{"compound": "SbGaO₃", "space_group": "#54", "method": "PBEsol", "unit-cell volume (20 atoms) [Å³]": 265.2}
{"compound": "Pb₂SnSe₃", "space_group": "#71", "method": "PBEsol", "conventional cell volume (Z = 2) [Å³]": 332.0}
{"compound": "BaSrAu₂", "space_group": "#38", "method": "r²SCAN", "unit cell volume [Å³]": 253.1, "number of formula units Z": 2}
{"compound": "PTaC₂", "space_group": "#156", "method": "PBE+D3(BJ)", "unit cell volume [Å³]": 156.0, "number of atoms in the cell": 12, "volume per atom [Å³]": 13.00}
{"compound": "La₁₂Ni₆Al", "space_group": "#204", "method": "r²SCAN", "unit cell volume [Å³]": 1055, "number of atoms in the cell": 38, "volume per atom [Å³]": 27.76}
{"compound": "CdAc4HgGe2", "space_group": "R-3m", "method": "PBEsol", "unit-cell volume (hexagonal axes) [Å³]": 717.8, "number of formula units Z": 3}
{"compound": "Hf2ZrN", "space_group": "Cmmm", "method": "PBEsol", "unit cell volume (8 atoms) [Å³]": 137.5}
{"compound": "Cs₂CdH₄", "space_group": "#139", "method": "OFR2", "unit cell volume (Z = 2) [Å³]": 274.7}
{"compound": "ordered Sn₀.₁₂₅Ge₀.₂₅Si₀.₆₂₅", "space_group": "#8", "method": "PBEsol", "cell volume (16 atoms) [Å³]": 357.1}
{"compound": "InAlS₃", "space_group": "#36", "method": "LDA", "unit cell volume [Å³]": 425.5, "number of formula units Z": 4, "volume per atom [Å³]": 21.27}
{"compound": "Zn₂Al₃", "space_group": "#164", "method": "HSE06", "unit-cell volume [Å³]": 88.99, "number of formula units Z": 1, "volume per atom [Å³]": 17.80}
{"compound": "Ba2SrSi3O9", "space_group": "P-1", "method": "r²SCAN", "volume of the conventional unit cell (Z = 2) [Å³]": 457.5}